DFT results

CdSn3Se4 (cadmium tin selenide) (space group Pm-3m) / r2SCAN / enthalpy of formation: -0.45 eV atom⁻¹
NbPdBiBaO6 (space group R3) / HSE06 / enthalpy of formation: -1.89 eV atom⁻¹